Computed values

## Mn3BiLi4O8 (space group R-3m, rhombohedral)
PBE+U results
unit-cell parameter a: 6.294 Å
c: 15.01 Å